Calculations on Ti3Rh2NiGaAl2 (Amm2) with HSE06 yield a cell volume V of 260.2 Å³ and a number of formula units Z of 2.